DFT results

| Crystal | Space group | Theory | Result |
|---|---|---|---|
| Te | Pm-3m | r2SCAN+rVV10 | N(E<sub>F</sub>) with SOC 0.54 per eV per atom |
| BiIrMg₃ | Pmma | r2SCAN | N(E<sub>F</sub>) with SOC 0.30 per eV per atom |
| Zr4GaSnN2 | P-6m2 | r2SCAN | N(E<sub>F</sub>) with SOC 0.42 per eV per atom |
| La2Ir9Al16 | Immm | r2SCAN | N(E<sub>F</sub>) with SOC 0.30 per eV per atom; E<sub>coh</sub> (SOC) 5.47 eV per atom |
| BaRh2SnP | I4mm | r2SCAN | N(E<sub>F</sub>) with SOC 0.40 per eV per atom |
| intermetallic BaIrSn<sub>3</sub> | I4mm | r2SCAN | N(E<sub>F</sub>) with SOC 0.38 per eV per atom |
| TlAgCd<sub>2</sub>F<sub>8</sub> (thallium silver cadmium fluoride) | Pmmm | r2SCAN | N(E<sub>F</sub>) with SOC 0.13 per eV per atom |
| Pt<sub>3</sub>SSe<sub>4</sub>Y<sub>8</sub> | R-3m | r2SCAN | N(E<sub>F</sub>) with SOC 0.58 per eV per atom |
| AlTa6C3S6 | C2/m | r2SCAN | N(E<sub>F</sub>) with SOC 0.25 per eV per atom; E<sub>coh</sub> (SOC) 6.59 eV per atom |
| TaV2W2 | R-3m | r2SCAN | N(E<sub>F</sub>) with SOC 1.04 per eV per atom; E<sub>coh</sub> (SOC) 6.43 eV per atom |
| intermetallic Zr<sub>6</sub>IrCu<sub>5</sub> | Cmmm | r2SCAN | N(E<sub>F</sub>) with SOC 0.85 per eV per atom; E<sub>coh</sub> (SOC) 5.22 eV per atom |
| Mn<sub>4</sub>PaSnS<sub>8</sub> (manganese protactinium tin sulfide) | R3m | r2SCAN | N(E<sub>F</sub>) with SOC 0.16 per eV per atom |
| Ba7Bi3O2 | I4/mmm | r2SCAN+rVV10 | N(E<sub>F</sub>) with SOC 0.38 per eV per atom |
| Ti2IrPdGa2 | P-6m2 | r2SCAN | N(E<sub>F</sub>) with SOC 0.70 per eV per atom |
| Ca<sub>2</sub>AgSb (calcium silver antimonide) | P4/mmm | r2SCAN+rVV10 | N(E<sub>F</sub>) with SOC 0.28 per eV per atom |
| Ba<sub>3</sub>Au<sub>2</sub>Zn<sub>2</sub>As<sub>4</sub> (barium gold zinc arsenide) | P-3m1 | r2SCAN+rVV10 | N(E<sub>F</sub>) with SOC 0.04 per eV per atom |
| Sr2Pt4P3 | I-4m2 | r2SCAN | N(E<sub>F</sub>) with SOC 0.51 per eV per atom |
| intermetallic Mg<sub>4</sub>AuIn<sub>2</sub> | I4/mmm | r2SCAN | N(E<sub>F</sub>) with SOC 0.32 per eV per atom |
| SrPd<sub>9</sub>Sb<sub>2</sub> (strontium palladium antimonide) | I4<sub>1</sub>/amd | r2SCAN | N(E<sub>F</sub>) with SOC 0.42 per eV per atom |
| intermetallic La<sub>5</sub>Pt<sub>2</sub>Al<sub>3</sub> | Cmcm | r2SCAN | N(E<sub>F</sub>) with SOC 0.80 per eV per atom; E<sub>coh</sub> (SOC) 4.78 eV per atom |
| GePt<sub>3</sub>Si<sub>2</sub> | P2<sub>1</sub>/m | r2SCAN | N(E<sub>F</sub>) with SOC 0.26 per eV per atom |
| rhombohedral Co<sub>17</sub>Th<sub>2</sub> | - | r2SCAN | N(E<sub>F</sub>) with SOC 1.00 per eV per atom |
| intermetallic Sc<sub>2</sub>Pt<sub>3</sub>Al<sub>5</sub> | Cmc2<sub>1</sub> | r2SCAN | N(E<sub>F</sub>) with SOC 0.41 per eV per atom; E<sub>coh</sub> (SOC) 5.20 eV per atom |
| Ta<sub>2</sub>PdTe<sub>5</sub> (tantalum palladium telluride) | Cmcm | r2SCAN+rVV10 | N(E<sub>F</sub>) with SOC 0.16 per eV per atom |